Calculated properties

Q: What does DFT (r2SCAN) give for monoclinic Sr<sub>4</sub>PdPt<sub>4</sub>Cd (C2/m, monoclinic)?
A: The unit-cell volume (Z = 2) is 478.4 Å³ and the volume per atom is 23.92 Å³.

Task: estimate the DFT (r2SCAN) result for rhombohedral CaZnO<sub>2</sub> (R-3m, rhombohedral).
Answer: unit-cell volume (hexagonal axes) 277.8 Å³, number of formula units Z 6 and volume per atom 11.57 Å³

Q: What does MACE-MPA-0+D3(BJ) (machine-learned potential) give for defect chalcopyrite HgGa<sub>2</sub>Te<sub>4</sub> (I-4, tetragonal)?
A: The unit-cell volume is 443.8 Å³ and the number of formula units Z is 2.

Task: estimate the DFT (PBEsol) result for IrRh2CoAl4 (R-3m).
Answer: unit-cell volume (hexagonal axes) 306.7 Å³ and number of formula units Z 3

Q: What does hybrid DFT (HSE06) give for rutile TiO<sub>2</sub> (P4<sub>2</sub>/mnm, tetragonal)?
A: The unit-cell volume (6 atoms) is 61.78 Å³ and the volume per atom is 10.30 Å³.

Task: estimate the rev-vdW-DF2 result for trigonal Ti<sub>2</sub>SnPtS<sub>8</sub> (P3m1, trigonal).
Answer: unit-cell volume 240.3 Å³ and number of atoms in the cell 12

Q: What does hybrid DFT (HSE06) give for cubic YGaH<sub>6</sub> (Fm-3m, cubic)?
A: The unit-cell volume is 454.8 Å³ and the number of formula units Z is 4.

Q: What does DFT (r2SCAN) give for tetragonal Ba<sub>2</sub>AuIn (P4/mmm, tetragonal)?
A: The unit-cell volume is 140.3 Å³ and the number of atoms in the cell is 4.

Q: What does DFT-LDA give for tetragonal Ca<sub>2</sub>RhO<sub>4</sub> (I4/mmm, tetragonal) (remark: doubtful)?
A: The unit-cell volume is 167.3 Å³ and the number of formula units Z is 2.

Q: What does DFT (r2SCAN) give for CuPt-type InGaP<sub>2</sub>?
A: The unit-cell volume (hexagonal axes) is 275.8 Å³, the number of formula units Z is 3 and the volume per atom is 22.98 Å³.

Q: What does DFT (r2SCAN) give for monoclinic IrSnSe (P2<sub>1</sub>/c, monoclinic)?
A: The unit-cell volume is 244.4 Å³ and the number of atoms in the cell is 12.

Task: estimate the DFT (r2SCAN) result for orthorhombic Ca<sub>6</sub>MgPd<sub>2</sub> (Immm, orthorhombic).
Answer: unit-cell volume (Z = 4) 1100 Å³

Task: estimate the r2SCAN+rVV10 result for tetragonal RuRh<sub>2</sub> (I4/mmm, tetragonal).
Answer: unit-cell volume (Z = 2) 81.12 Å³

Task: estimate the r2SCAN+rVV10 result for monoclinic CdSiAsP (Cc, monoclinic).
Answer: unit-cell volume (Z = 4) 356.8 Å³

Q: What does DFT (r2SCAN) give for ScRuZn2 (Fm-3m)?
A: The unit-cell volume (16 atoms) is 241.9 Å³.

Q: What does DFT (PBEsol) give for tetragonal BaSrNb<sub>2</sub>O<sub>6</sub> (P4/mmm, tetragonal)?
A: The unit-cell volume is 132.3 Å³, the number of formula units Z is 1 and the volume per atom is 13.23 Å³.

Q: What does SevenNet-l3i5 (machine-learned potential) give for orthorhombic Ta<sub>2</sub>ZrGe<sub>6</sub> (C222, orthorhombic)?
A: The unit-cell volume is 307.9 Å³ and the number of atoms in the cell is 18.

Q: What does DFT (r2SCAN) give for cubic ScCoCuAl (F-43m, cubic)?
A: The unit-cell volume (16 atoms) is 229.1 Å³.

Q: What does SevenNet-0 (machine-learned potential) give for monoclinic Y<sub>4</sub>Hf<sub>3</sub>ZrSb<sub>4</sub> (C2/m, monoclinic)?
A: The unit-cell volume is 605.6 Å³ and the number of atoms in the cell is 24.

Task: estimate the PET-OMAD-S (machine-learned potential) result for tetragonal Pb<sub>2</sub>Sn<sub>2</sub>Se<sub>3</sub>S (I4/mmm, tetragonal).
Answer: unit-cell volume (16 atoms) 427.8 Å³

Task: estimate the r2SCAN+rVV10 result for hexagonal BaBi (P6<sub>3</sub>/mmc, hexagonal).
Answer: unit-cell volume (Z = 2) 178.3 Å³

Q: What does DFT (PBE) give for orthorhombic CaZrO3 (Pnma)?
A: The unit-cell volume is 262.9 Å³, the number of formula units Z is 4 and the volume per atom is 13.14 Å³.

Task: estimate the N12 result for cubic SnTe.
Answer: unit-cell volume 251.6 Å³, number of atoms in the cell 8 and volume per atom 31.44 Å³

Q: What does r2SCAN+U give for monoclinic NiCoF<sub>5</sub> (Cc, monoclinic)?
A: The unit-cell volume (Z = 4) is 314.7 Å³.